DFT results

Formula	Space group	Method	Remark	Result
CaTaBO5	C2/c	r²SCAN	-	volume of the conventional unit cell 353.3 Å³; number of formula units Z 4
HfZrTi2Ge2Si6	C2	PBEsol	-	unit-cell volume 368.5 Å³; number of formula units Z 2
palladium nickel silicide (PdNiSi2)	Pmn2_1	SevenNet-l3i5 (machine-learned potential)	-	cell volume (8 atoms) 109.3 Å³
Pb7S5Se2	C2/m	r²SCAN	-	cell volume 768.3 Å³; number of formula units Z 2
AuCuInBi	P3m1	PBEsol	-	cell volume 85.56 Å³; number of formula units Z 1
Ag3Bi2SbTe6	P-3m1	PBE	-	volume of the unit cell 353.6 Å³; number of formula units Z 1
211 MAX phase Ta2AlC	-	SevenNet-0 (machine-learned potential)	-	conventional cell volume (8 atoms) 116.3 Å³
Ag4WO4	I4/mmm	LDA	-	unit cell volume 238.8 Å³; number of formula units Z 2; volume per atom 13.27 Å³
scandium gallium aluminum nitride (ScGaAl2N4)	P3m1	rSCAN	-	unit cell volume (8 atoms) 93.27 Å³; volume per atom 11.66 Å³
RbSnBr3	R-3c	PET-OMAD-S (machine-learned potential)	-	conventional cell volume (hexagonal axes, Z = 6) 1100 Å³
HfPd2Zn	P4/mmm	r²SCAN	-	conventional cell volume 64.80 Å³; number of formula units Z 1
trigonal selenium	-	PBE	doubtful	volume of the unit cell (3 atoms) 86.90 Å³
W2GeSi3	P4mm	HSE06	-	cell volume V 82.50 Å³; number of formula units Z 1; volume per atom 13.75 Å³
rhombohedral lanthanum ferrite	R-3c	HSE06	-	volume of the conventional unit cell (hexagonal axes, Z = 6) 361.8 Å³
PtAu5 intermetallic	P4/mmm	r²SCAN	-	unit cell volume (Z = 1) 103.0 Å³
Cs5AsS4F2	Amm2	r2SCAN+rVV10	-	cell volume 835.4 Å³; number of atoms in the cell 24
Ti2WAl3 intermetallic	Cmmm	OFR2	-	cell volume V (Z = 2) 185.4 Å³
Pd3Ge	Cmcm	r²SCAN	-	cell volume V (16 atoms) 244.3 Å³
wurtzite zinc telluride	-	bond-order (force field)	-	unit cell volume (Z = 2) 109.6 Å³
Lu(CN2)F	Pmmm	r²SCAN	-	unit-cell volume 81.25 Å³; number of formula units Z 1
Ga4NP2As	Pmm2	LDA	-	unit cell volume 143.4 Å³; number of formula units Z 1
ScTe5	Cmcm	HSE06	-	unit cell volume 854.4 Å³; number of atoms in the cell 24
indium nitride	P6_3/mmc	GFN1-xTB (tight binding)	-	cell volume V 60.69 Å³; number of formula units Z 2
NaAlSi3O8	Pc	r²SCAN	-	cell volume 341.9 Å³; number of formula units Z 2; volume per atom 13.15 Å³